First-principles data

## Cu2HfP2 [P-3m1]
DFT-PBEsol results
cell volume V (5 atoms): 74.21 Å³
volume per atom: 14.84 Å³